Simulation summary

| Formula | Space group | System | Method | Longest O–X distance (X = first-shell neighbor) [angstrom] | (001) out-of-plane strain [%] |
|---|---|---|---|---|---|
| mercurous sulfate (Hg2SO4) | P2/c | biaxial ε_∥ = -3%, (001) plane | r²SCAN+D3(BJ) | 1.509 | 4.062 |